DFT results

According to r²SCAN+rVV10, Y5Sb3 (P63/mcm) has an elastic constant C11 of 141 GPa, an elastic constant C12 of 56.0 GPa, an elastic constant C13 of 32.9 GPa, an elastic constant C33 of 125 GPa and an elastic constant C44 of 39.3 GPa.